Q: What does r2SCAN+rVV10 give for Hf3Al3C5(0001)/AgGaSe2(101) (remark: this method failed a lab check: work of separation)?
A: The work per unit area to separate the interface into two free surfaces is 1.79 J/m².

Task: estimate the vdW-DF-cx result for HfTaS2Te2 (space group P3m1).
Answer: density of states within about 0.4 eV of the Fermi energy 0.464 states/eV per atom

Task: estimate the PET-MAD-S 1.6 (machine-learned potential) result for BaAg2AlS4 (space group #121).
Answer: VRH shear modulus G 23.06 GPa, Young's modulus (Voigt–Reuss–Hill average) 61.00 GPa, elastic constant C11 104.3 GPa, elastic constant C12 63.98 GPa, elastic constant C13 36.04 GPa and elastic constant C33 65.00 GPa

Q: What does DFT-r2SCAN give for SrGe2O5 (space group #64)?
A: The electron band mass is 0.32 mₑ.

Q: What does DFT-r2SCAN give for the 121Sb Mössbauer resonance in Pd5Sb2 (space group #185)?
A: The ⟨δ⟩ relative to InSb is 1.57 mm/s.

Task: estimate the DFT-r2SCAN result for WRu (space group #51).
Answer: density of states within about 0.2 eV of the Fermi energy 0.987 states/eV per atom and average band velocity magnitude at EF 3.968 10⁵ m/s

Task: estimate the DFT-r2SCAN result for NaVSe2F2 (space group #4).
Answer: sodium electric field gradient (Vzz) -0.44 ×10²¹ V/m², EFG asymmetry parameter η at the Na site 0.65, magnitude of the Na quadrupole coupling constant 1.11 MHz, highest Na NQR frequency 0.593 MHz, vanadium electric field gradient (Vzz) -2.35 ×10²¹ V/m² and EFG asymmetry parameter η at the V site 0.86

Task: estimate the optB86b-vdW result for Ba3Hf2O7 (space group #139) (-1.5% biaxial strain in the (100) plane).
Answer: calculated energy band gap 3.64 eV

Task: estimate the DFT-r2SCAN result for MoO3 (molybdenum trioxide) (space group #176).
Answer: electron Fröhlich parameter αe 7.89, Fröhlich coupling constant α for holes 8.69 and average LO phonon energy 60 meV

Task: estimate the DFT-r2SCAN result for YScNi10 (space group Pmmm).
Answer: d ln M/d ln V 1.39 and inverse volume compressibility 170 GPa

Q: What does DFT-r2SCAN give for Sr3Al2WO9 (space group #164)?
A: The rms displacement of Sr along c at 298 K is 0.072 Å, the rms displacement of Sr perpendicular to c at 298 K is 0.073 Å, the rms displacement of Al along c at 298 K is 0.060 Å, the rms displacement of Al perpendicular to c at 298 K is 0.059 Å, the rms displacement of W along c at 298 K is 0.048 Å and the rms displacement of W perpendicular to c at 298 K is 0.049 Å.

Q: What does HSE06 + spin-orbit coupling give for hole carriers in TaSbO5 (space group #15)?
A: The maximum PF/τ at 300 K is 6.3 ×10¹⁰ W/(m K² s), the maximum PF/τ at 600 K is 20 ×10¹⁰ W/(m K² s) and the maximum PF/τ at 900 K is 32 ×10¹⁰ W/(m K² s).